Simulation summary

Within PBEsol+DMFT, orthorhombic TaCo$_{2}$B$_{4}$ (space group Immm, #71) is found to have an electronic specific heat coefficient C$_{el}$/T of 5.712 mJ/(mol K²).
Within DFT (r2SCAN), orthorhombic Pd$_{2}$P (space group Pnma, #62) is found to have a hull distance of 66 meV per atom, a cohesive energy of the solid of 4.30 eV per atom, a DOS at the Fermi level of 0.47 per eV per atom, a γ$_{band}$ of 3.30 mJ/(mol K²) and a crystallographic density D$_{x}$ of 9.25 g/cm³.
tetragonal Ca$_{5}$Ge$_{3}$ (space group I4/mcm, #140) was studied in DFT (r2SCAN), where its hull distance equals 1 meV per atom, its cohesive energy of the solid equals 3.49 eV per atom, its DOS at the Fermi level equals 0.20 per eV per atom, its γ$_{band}$ equals 3.76 mJ/(mol K²) and its crystallographic density D$_{x}$ equals 3.17 g/cm³. As measured, it has a density of 3.16 g/cm³ (Cr5B3 type, single crystal, X-ray density).
AgAsSeO6 (space group P312) was studied in DFT (r2SCAN), where its isochoric heat capacity C$_{V}$ at T = 50 K equals 29.7 J/(mol K), its isochoric heat capacity C$_{V}$ at T = 100 K equals 61.2 J/(mol K), its isochoric heat capacity C$_{V}$ at T = 200 K equals 119.7 J/(mol K), its isochoric heat capacity C$_{V}$ at T = 298 K equals 159.3 J/(mol K), its isochoric heat capacity C$_{V}$ at T = 600 K equals 203.4 J/(mol K) and its isochoric heat capacity C$_{V}$ at T = 1000 K equals 216.9 J/(mol K).
Within DFT (r2SCAN), triclinic Mo$_{2}$AlGe$_{3}$ (space group P1, #1) is found to have a hull distance of 16 meV per atom, a cohesive energy of the solid of 4.60 eV per atom, a DOS at the Fermi level of 0.31 per eV per atom, a γ$_{band}$ of 4.32 mJ/(mol K²) and a crystallographic density D$_{x}$ of 8.09 g/cm³.
Within r2SCAN+U, Ta3W(PO4)6 (space group R3) is found to have a 50 K vibrational entropy of 48 J/(mol K), a 100 K vibrational entropy of 153 J/(mol K), a 200 K vibrational entropy of 374 J/(mol K), a 298 K vibrational entropy of 568 J/(mol K), a 600 K vibrational entropy of 1017 J/(mol K) and a 1000 K vibrational entropy of 1408 J/(mol K).
Within PBEsol+DMFT, orthorhombic ordered TiCl$_{1.5}$Br$_{1.5}$ (space group Amm2, #38) (+3% biaxial strain in the (010) plane, other dimensions held) is found to have an electronic specific heat coefficient C$_{el}$/T of 22.312 mJ/(mol K²).
orthorhombic CaCuAl (space group Pbcm, #57) was studied in DFT (r2SCAN), where its hull distance equals 25 meV per atom, its cohesive energy of the solid equals 3.46 eV per atom, its DOS at the Fermi level equals 0.48 per eV per atom, its γ$_{band}$ equals 3.39 mJ/(mol K²) and its crystallographic density D$_{x}$ equals 3.62 g/cm³.
hexagonal TiAg$_{3}$ (space group P6$_{3}$/mmc, #194) (-1% biaxial strain in the (0001) plane) was studied in PBEsol+DMFT, where its electronic specific heat coefficient C$_{el}$/T equals 19.004 mJ/(mol K²).
tetragonal Nb$_{2}$RuNi (space group P4/mmm, #123) was studied in PBEsol+DMFT, where its electronic specific heat coefficient C$_{el}$/T equals 10.372 mJ/(mol K²).
Within DFT (r2SCAN), orthorhombic Sc$_{2}$InSe$_{4}$ (space group Cmcm, #63) is found to have an isochoric heat capacity C$_{V}$ at T = 50 K of 67.2 J/(mol K), an isochoric heat capacity C$_{V}$ at T = 100 K of 124.6 J/(mol K), an isochoric heat capacity C$_{V}$ at T = 200 K of 158.9 J/(mol K), an isochoric heat capacity C$_{V}$ at T = 298 K of 167.3 J/(mol K), an isochoric heat capacity C$_{V}$ at T = 600 K of 172.9 J/(mol K) and an isochoric heat capacity C$_{V}$ at T = 1000 K of 173.6 J/(mol K).
NiIn2 (space group Fm-3m) (on the lattice of AuIn2) was studied in PBEsol+DMFT, where its electronic specific heat coefficient C$_{el}$/T equals 5.064 mJ/(mol K²).
orthorhombic SrRh$_{2}$B$_{2}$ (space group Fddd, #70) was studied in DFT (r2SCAN), where its isochoric heat capacity C$_{V}$ at T = 50 K equals 21.0 J/(mol K), its isochoric heat capacity C$_{V}$ at T = 100 K equals 52.5 J/(mol K), its isochoric heat capacity C$_{V}$ at T = 200 K equals 86.0 J/(mol K), its isochoric heat capacity C$_{V}$ at T = 298 K equals 102.5 J/(mol K), its isochoric heat capacity C$_{V}$ at T = 600 K equals 118.0 J/(mol K) and its isochoric heat capacity C$_{V}$ at T = 1000 K equals 122.0 J/(mol K).
Al-substituted Ni$_{3}$Sn (2 of 6 Sn sites) was studied in DFT (r2SCAN), where its relative volume of formation equals -12.95 %, its enthalpy of formation equals -0.2285 eV/atom and its reaction energy for formation from competing phases equals 0.0236 eV/atom.
A15 Nb3Si (space group Pm-3n) was studied in DFT (r2SCAN), where its SC gap equals 4.9 meV, its superconducting gap spread equals 45 %, its London penetration length equals 79 nm, its coherence length equals 4.8 nm, its Sommerfeld constant γ including the electron-phonon factor (1 + λ) equals 29 mJ/(K² mol of formula units) and its N(E$_{F}$) for both spins equals 1.16 per eV per atom. When it is measured, the Sommerfeld coefficient is 24 mJ/(mol K²) (A15).
Within DFT (r2SCAN), orthorhombic Li$_{3}$SbS$_{3}$ (space group Pna2$_{1}$, #33) is found to have a 50 K vibrational entropy of 19.6 J/(mol K), a 100 K vibrational entropy of 59.5 J/(mol K), a 200 K vibrational entropy of 136.5 J/(mol K), a 298 K vibrational entropy of 194.6 J/(mol K), a 600 K vibrational entropy of 309.4 J/(mol K) and a 1000 K vibrational entropy of 396.9 J/(mol K).
Ba2Au4InSi3 (space group P-4m2) was studied in DFT (r2SCAN), where its hull distance equals 61 meV per atom, its cohesive energy of the solid equals 3.92 eV per atom, its DOS at the Fermi level equals 0.42 per eV per atom, its γ$_{band}$ equals 10.0 mJ/(mol K²), its crystallographic density D$_{x}$ equals 9.34 g/cm³ and its formation energy with SOC equals -0.521 eV per atom.
Within a learned potential, quasi-harmonic to first order, at constant pressure, without any electrons' part, on a structure that the potential relaxed and DFT didn't, CsCl-type ScPd is found to have a C$_{p}$ at room temperature (MLIP) of 48.6 J/(mol K).
Within DFT (PBEsol), PtCu3 (space group I4/mmm) is found to have a lowest Γ-point phonon frequency excluding acoustic modes (imaginary reported as negative) of 94.43 cm⁻¹, an average linear thermal expansion coefficient at room temperature of 11.55 10⁻⁶/K, an overall Grueneisen parameter (T = 300 K) of 2.133, a constant-pressure heat capacity (Cp) at room temperature of 97.40 J/(mol K) and an entropy at 298.15 K of 134.80 J/(mol K).
Within DFT (r2SCAN), tetragonal ScNi$_{2}$Si$_{3}$ (space group I4/mmm, #139) is found to have a hull distance of 12 meV per atom, a cohesive energy of the solid of 5.23 eV per atom, a DOS at the Fermi level of 0.37 per eV per atom, a γ$_{band}$ of 5.28 mJ/(mol K²) and a crystallographic density D$_{x}$ of 4.86 g/cm³.
Within DFT (r2SCAN), tetragonal SrNiAgGe$_{2}$ (space group I-4m2, #119) is found to have a hull distance of 107 meV per atom, a cohesive energy of the solid of 3.76 eV per atom, a DOS at the Fermi level of 0.56 per eV per atom, a γ$_{band}$ of 6.60 mJ/(mol K²) and a crystallographic density D$_{x}$ of 6.81 g/cm³.
Nb6VRh (space group Pm-3) was studied in DFT (r2SCAN), where its hull distance equals 35 meV per atom, its cohesive energy of the solid equals 6.23 eV per atom, its DOS at the Fermi level equals 1.01 per eV per atom, its γ$_{band}$ equals 19.04 mJ/(mol K²) and its crystallographic density D$_{x}$ equals 8.59 g/cm³.
Within r2SCAN+rVV10, orthorhombic Cu$_{2}$ZnSnTe$_{2}$Se$_{2}$ (space group Fmm2, #42) is found to have an isochoric heat capacity C$_{V}$ at T = 50 K of 80.8 J/(mol K), an isochoric heat capacity C$_{V}$ at T = 100 K of 145.6 J/(mol K), an isochoric heat capacity C$_{V}$ at T = 200 K of 183.2 J/(mol K), an isochoric heat capacity C$_{V}$ at T = 298 K of 192.0 J/(mol K), an isochoric heat capacity C$_{V}$ at T = 600 K of 197.6 J/(mol K) and an isochoric heat capacity C$_{V}$ at T = 1000 K of 199.2 J/(mol K).
Within r2SCAN, harmonic, at constant volume, epsilon-Ti2N (space group P42/mnm) is found to have a harmonic heat capacity at 298 K by r2SCAN of 57.6 J/(mol K).
rhombohedral Sr$_{4}$N$_{2}$Cl (space group R-3m, #166) was studied in r2SCAN+rVV10, where its hull distance equals 3 meV per atom, its cohesive energy of the solid equals 3.98 eV per atom, its DOS at the Fermi level equals 0.12 per eV per atom, its γ$_{band}$ equals 2.03 mJ/(mol K²) and its crystallographic density D$_{x}$ equals 3.83 g/cm³.
monoclinic LaCe$_{2}$AcN$_{4}$ (space group P2/m, #10) was studied in DFT (r2SCAN), where its hull distance equals 18 meV per atom, its cohesive energy of the solid equals 5.86 eV per atom, its DOS at the Fermi level equals 0.59 per eV per atom, its γ$_{band}$ equals 11.04 mJ/(mol K²), its crystallographic density D$_{x}$ equals 8.15 g/cm³ and its formation energy with SOC equals -1.543 eV per atom.
Within DFT (r2SCAN), tetragonal TiTa$_{2}$Ir$_{9}$ (space group P4/mmm, #123) is found to have a hull distance of 0.0 meV per atom, a cohesive energy of the solid of 7.83 eV per atom, a DOS at the Fermi level of 0.41 per eV per atom, a γ$_{band}$ of 11.5 mJ/(mol K²), a crystallographic density D$_{x}$ of 20.23 g/cm³ and a formation energy with SOC of -0.764 eV per atom.
Within PBEsol+DMFT, cubic ordered TaW$_{0.5}$Mo$_{0.5}$ (space group F-43m, #216) is found to have an electronic specific heat coefficient C$_{el}$/T of 3.710 mJ/(mol K²).
hexagonal Mg$_{3}$Ni$_{2}$PdIn$_{3}$ (space group P-62m, #189) was studied in DFT (r2SCAN), where its hull distance equals 84 meV per atom, its cohesive energy of the solid equals 3.10 eV per atom, its DOS at the Fermi level equals 0.39 per eV per atom, its γ$_{band}$ equals 8.19 mJ/(mol K²) and its crystallographic density D$_{x}$ equals 6.86 g/cm³.
Within DFT (r2SCAN), orthorhombic La$_{4}$Al$_{3}$Si (space group Pmm2, #25) is found to have a hull distance of 33 meV per atom, a cohesive energy of the solid of 4.43 eV per atom, a DOS at the Fermi level of 0.70 per eV per atom, a γ$_{band}$ of 13.12 mJ/(mol K²) and a crystallographic density D$_{x}$ of 4.79 g/cm³.
cubic Fe$_{4}$Sb$_{12}$Te (space group Im-3, #204) was studied in DFT (r2SCAN), where its hull distance equals 115 meV per atom, its cohesive energy of the solid equals 2.93 eV per atom, its DOS at the Fermi level equals 0.53 per eV per atom, its γ$_{band}$ equals 21.2 mJ/(mol K²), its crystallographic density D$_{x}$ equals 7.50 g/cm³ and its formation energy with SOC equals 0.099 eV per atom.
Within DFT (r2SCAN), tetragonal V$_{4}$Fe$_{5}$Zn (space group P4/mmm, #123) is found to have a hull distance of 89 meV per atom, a cohesive energy of the solid of 4.38 eV per atom, a DOS at the Fermi level of 0.84 per eV per atom, a γ$_{band}$ of 19.8 mJ/(mol K²) and a crystallographic density D$_{x}$ of 7.25 g/cm³.